formula; space group; method; volume of the unit cell (Z = 1) [Å³]
RhAu4Zn5; P4/mmm; DFT (r2SCAN); 151.4